Computed values

Task: estimate the rev-vdW-DF2 result for 1T-HfTe₂ in P-3m1, trigonal.
Answer: unit-cell volume (Z = 1) 89.31 Å³ and volume per atom 29.77 Å³